Simulation summary

Zn2ScCa (space group P4/mmm, No. 123) / DFT-r2SCAN / convex hull distance ΔE_hull: 12 meV per atom / cohesive energy of the solid: 2.58 eV/atom / DOS at the Fermi level: 0.59 per eV per atom / unenhanced Sommerfeld coefficient γ: 5.52 mJ/(mol K²) / mass density: 4.24 g/cc